Computed values

According to SCAN+rVV10, K$_3$RbCdP$_2$ (space group R3m) has a volume of the unit cell (hexagonal axes, Z = 3) of 764.7 Å³ and a volume per atom of 36.41 Å³.
According to WC, B20 CoSi (space group P213) has a volume of the conventional unit cell of 85.44 Å³ and a number of formula units Z of 4.
According to SevenNet-0 (machine-learned potential), ZrFeRh$_4$ (space group F$\bar{4}$3m) has a unit cell volume (24 atoms) of 377.4 Å³.
At the r2SCAN meta-GGA level, ZnScO (space group P3) shows a unit-cell volume (Z = 24) of 1004 Å³.
At the r²SCAN+rVV10 level, NaSiB$_6$ (space group Cmce) shows a cell volume of 595.2 Å³ and a number of atoms in the cell of 64.
According to r2SCAN meta-GGA, VMoN$_2$ (space group P6$_3$/mmc) has a cell volume V (8 atoms) of 73.68 Å³.
At the PET-OMat-S (machine-learned potential) level, Pu$_4$SbP$_3$ (space group Pm$\bar{3}$m) shows a unit cell volume (8 atoms) of 198.1 Å³.
According to PET-OMat-S (machine-learned potential), Sr$_2$MoMnO$_6$ (space group P4/mmm) has a volume of the unit cell (10 atoms) of 129.7 Å³.
According to PBE+D3(BJ), Sb3AsSe3 (space group R3m) has a volume of the unit cell (hexagonal axes) of 600.8 Å³ and a number of formula units Z of 3.
At the PET-MAD-S 1.6 (machine-learned potential) level, fluorite-type RaF$_2$ shows a cell volume V of 270.1 Å³ and a number of formula units Z of 4.
According to optB88-vdW, HfRuGe (space group P$\bar{6}$m2) has a cell volume V of 50.88 Å³ and a number of formula units Z of 1.
According to PET-OMat-S (machine-learned potential), RhAlF6 (space group R-3) has a cell volume (hexagonal axes, Z = 3) of 283.7 Å³.
At the r2SCAN meta-GGA level, LaNbVB6 (space group Amm2) shows a cell volume (18 atoms) of 198.4 Å³.
According to HSE06 hybrid DFT, HfZrSi$_2$O$_8$ (space group P$\bar{4}$2m) has a unit cell volume of 121.8 Å³, a number of formula units Z of 1 and a volume per atom of 10.15 Å³.
According to r²SCAN+rVV10, Cs$_3$AgAuI$_5$ (space group Pnma) has a unit cell volume (40 atoms) of 1748 Å³ and a volume per atom of 43.70 Å³.
At the PET-OMAD-S (machine-learned potential) level, Al5As4Sb (space group I-4m2) shows a unit cell volume of 481.0 Å³ and a number of formula units Z of 2.
According to SevenNet-0 (machine-learned potential), La$_6$CuAuAl$_6$Si$_4$ (space group P$\bar{6}$2m) has a volume of the conventional unit cell of 401.3 Å³ and a number of formula units Z of 1.
At the PET-MAD-S 1.6+D3(BJ) (machine-learned potential) level, SrZnH$_2$F$_2$ (space group Cmmm) shows a cell volume V (Z = 2) of 173.2 Å³.
According to GGA-PBEsol, WPd$_7$Pt (space group Imm2) has a unit cell volume (Z = 2) of 262.4 Å³.
According to LAK, Sc2O3 (space group P6/mmm) has a unit cell volume of 75.76 Å³, a number of formula units Z of 1 and a volume per atom of 15.15 Å³.
According to GGA-PBEsol, Ca$_2$Mg$_2$AsSe$_2$Cl (space group Imm2) has a unit cell volume of 367.6 Å³, a number of atoms in the cell of 16 and a volume per atom of 22.97 Å³.
According to HSE06 hybrid DFT, vacancy-ordered double perovskite Rb$_2$SnCl$_6$ has a unit cell volume (Z = 4) of 1100 Å³.
At the GAM level, TaW$_5$Mo (space group Fmm2) shows a conventional cell volume (28 atoms) of 452.6 Å³ and a volume per atom of 16.16 Å³.
At the GGA-PBEsol level, Zn$_7$Cu (space group Fmmm) shows a conventional cell volume (Z = 4) of 435.7 Å³.